Computed values

## In3Au4Sb (space group Pmm2, no. 25), mercury dopant on a gold site (Hg_Au) (next to 2 Au, 3 In and 4 Sb), with 12.5% mercury
r2SCAN+SOC results
remark: doubtful
density of states within about 0.4 eV of the Fermi level: 0.364 states/eV per atom

## MoSi2-type AlAu2
vdW-DF-cx results
density of states within about 0.4 eV of the Fermi level: 0.236 states/eV per atom

## Sc4CS3 (space group I4/mmm, no. 139), chlorine dopant on a sulfur site (Cl_S) (site 2 of 2), 1/12 substitution
r²SCAN results
density of states within about 0.4 eV of the Fermi level: 0.357 states/eV per atom

## Mn4NbTi3 (space group Pmmm, no. 47)
TM results
remark: doubtful: the average over energy may be far from the value at the Fermi level itself, and can even change the other way
density of states within about 0.4 eV of the Fermi level: 1.059 states/eV per atom

## Nb12InAl3 (space group Pmmm), +1.5% uniaxial strain along [010], other dimensions held
vdW-DF-C09 results
remark: doubtful: the average over energy may be far from the value at the Fermi level itself, and can even change the other way
density of states within about 0.4 eV of the Fermi level: 1.210 states/eV per atom

## Au3InSb (space group Pmmn, no. 59)
TM results
density of states within about 0.4 eV of the Fermi level: 0.391 states/eV per atom

## PtSbSe (space group P2_13, no. 198)
HSE results
density of states within about 0.4 eV of the Fermi level: 0.345 states/eV per atom

## Si8C7Ge (space group Pmm2, no. 25)
r2SCAN+SOC results
density of states within about 0.4 eV of the Fermi level: 0.063 states/eV per atom

## TiZrHfN3 (space group P2_1/m, no. 11)
WC results
density of states within about 0.4 eV of the Fermi level: 0.354 states/eV per atom

## GaMo3C2 (space group P6_3/mmc, no. 194)
mTASK results
density of states within about 0.4 eV of the Fermi level: 0.610 states/eV per atom

## PbSnIn2Pd8Sb4 (space group Cmmm, no. 65)
r²SCAN results
density of states within about 0.4 eV of the Fermi level: 0.454 states/eV per atom

## ScPtGe (space group Pnma)
r2SCAN+rVV10 results
density of states within about 0.4 eV of the Fermi level: 0.378 states/eV per atom

## CuPbF6 (space group P-31c)
GGA-PBEsol results
density of states within about 0.4 eV of the Fermi level: 0.277 states/eV per atom
spin polarisation near the Fermi level: -96.47 %
largest spin moment on one atom: 0.778 μB

## Ta2Rh2In (space group I4/mmm)
DFT-LDA results
density of states within about 0.4 eV of the Fermi level: 0.678 states/eV per atom

## Sn2InTe3 (space group C2/m, no. 12)
GGA-PBEsol results
density of states within about 0.4 eV of the Fermi level: 0.374 states/eV per atom

## Y2Pd12BiSb (space group I4/mmm)
DFT-LDA results
density of states within about 0.4 eV of the Fermi level: 0.445 states/eV per atom